[r2SCAN] trigonal Ti5WC4Si2 [No. 156]: DOS within ~0.4 eV of EF = 0.294 states/eV per atom
[BEEF-vdW] tetragonal Ga4InHgS8 [No. 111], cell parameters taken from HgInGa4Se8: DOS within ~0.4 eV of EF = 0.244 states/eV per atom